Calculated properties

Within B3LYP, rutile PbO2 is found to have a computed band gap of 0.29 eV. Experimentally, it has an optical gap of 1.7 eV (β). Within DFT (r2SCAN), the (010) surface of MoIr5 [C2/m] (7.7 Å film) is found to have a work function of 5.23 eV. Within r2SCAN with HSE06 band edges, a P_{In} center in ZnInGaO4 [R3m] (optimal growth conditions for forming the defect) (remark: further charges may be stable) is found to have a formation energy with Fermi level in mid gap of 1.08 eV. C12H20S6 [I4_1/a] was studied in r2SCAN + spin-orbit coupling, where its valence spin splitting equals 0.00 meV, its valence spin splitting coefficient α equals 0.00 eV Å, its conduction spin splitting equals 0.00 meV and its conduction spin splitting coefficient α equals 0.00 eV Å. Within DFT (r2SCAN), MgPb3S4 [P3m1] is found to have an electron effective mass of 0.55 m_e. Within r2SCAN+rVV10, Mo3VSe8 [Pmm2] is found to have a density of 6.571 g/cm³, a mean distance to the nearest neighbour of 2.507 Å, a lattice constant a of 3.309 Å, a lattice constant b of 12.90 Å, a lattice constant c of 5.744 Å and a mean distance from the Se site to its 3 nearest neighbours of 2.514 Å. an InAlP (50% In)/AlGaAs (87.5% Al) heterostructure on a (001) GaAs substrate was studied in HSE06 + spin-orbit coupling, where its electron barrier from the first layer into the second equals 0.049 eV, its hole barrier from the first layer into the second equals -0.283 eV, its computed first layer's gap equals 2.199 eV and its computed second layer's gap equals 1.965 eV. Within DFT (r2SCAN), Ti2GaSi3 [Amm2] is found to have a magnetic moment of 0.00 μB/atom. Within rVV10, NbWS2Te2 [P3m1] is found to have a density of states within about 0.2 eV of the Fermi level of 0.655 states/eV per atom, a shear modulus (Hill average) of 18.92 GPa, a Young's modulus (Hill average) of 49.83 GPa, an elastic constant C11 of 138.7 GPa, an elastic constant C12 of 34.57 GPa and an elastic constant C13 of 14.40 GPa. thortveitite-type In2Si2O7 was studied in r2SCAN (on a learned potential's structures, which DFT didn't relax again where its forces were small, with any size correction from that potential's own relaxations), where its migration barrier for interstitial Cu along the easiest path equals 0.63 eV. Within r2SCAN+rVV10, Sr2Au4GeSb3 [P-4m2] is found to have a volume of 24.4 Å³/atom. Within DFT (r2SCAN), Ga2AlN3 [Imm2] is found to have a volume of 11.1 Å³/atom. Nb2Mn3Si [R-3m] was studied in PBEsol+SOC, where its magnetic moment equals 0.49 μB/atom. Na3Ca2WO6 [C2/m] was studied in r2SCAN+U, where its electron density of states mass equals 5.5 m_e, its effective density of conduction states at 300 K equals 3.2e+20 per cm³, its distance to the next conduction band of its spin equals 0.08 eV, its hole mass equals 36 m_e, its hole density of states mass equals 21 m_e and its effective density of valence states at 300 K equals 2.5e+21 per cm³. Within r2SCAN+U, NaGdCoWO6 [P2_1] is found to have a quadrupole coupling size (Gd) of 348 MHz, a highest NQR line (Gd) of 176 MHz, a field gradient Vzz (Co) of 9.89 ×10²¹ V/m², a field gradient's asymmetry (Co) of 0.19, a quadrupole coupling size (Co) of 100 MHz and a highest NQR line (Co) of 21.4 MHz. IrCu2Zn [I-4m2] was studied in DFT (r2SCAN), where its width of hyperbolic range equals 0.00 eV and its mean interband ε2 from 800 to 2500 nm equals 33. Within r2SCAN+rVV10, C12H11IO4 [P-1] is found to have a bulk modulus of 12 GPa. AgCuGaF6 [C2/c] was studied in DFT (r2SCAN), where its distance to the next valence band of its spin equals 0.05 eV. Within r2SCAN+U, Li3Ni2SbO6 [C2/m] is found to have a rms displacement at 298 K (Sb, a) of 0.053 Å, a rms displacement at 298 K (Sb, b) of 0.052 Å, a rms displacement at 298 K (Sb, c) of 0.062 Å, a rms displacement at 298 K (O, a) of 0.072 Å, a rms displacement at 298 K (O, b) of 0.072 Å and a rms displacement at 298 K (O, c) of 0.075 Å. Within DFT (r2SCAN), Pd5In2Al [Pbam] is found to have a volume of 15.9 Å³/atom. Rb2UOS3 [Immm] was studied in r2SCAN+rVV10, where its nearest neighbours (U–O) equals 2.09 Å, its nearest neighbours (U–S) equals 2.48 Å and its nearest neighbours (Rb–S) equals 3.36 Å. Within DFT (r2SCAN), CaPdAsO6 [P312] is found to have a bulk modulus of 120 GPa. ZnCd3Te4 [Pmm2] was studied in DFT-PBEsol, where its bulk modulus equals 43 GPa. ScMoN2 [P6_3mc] was studied in DFT (r2SCAN), where its computed band gap equals 0.88 eV.